Simulation summary

According to r2SCAN+rVV10, Y3SbSe2 (space group P-3m1, No. 164) has a reflectance (λ = 450 nm) of 25 %, a reflectance (λ = 550 nm) of 25 %, a reflectance (λ = 633 nm) of 25 % and a reflectance (λ = 650 nm) of 25 %.

At the DFT-HSE06 level, ZrCd7Sn8Sb8As8 (space group P1, No. 1) shows a calculated band gap E_g of 0.0 eV.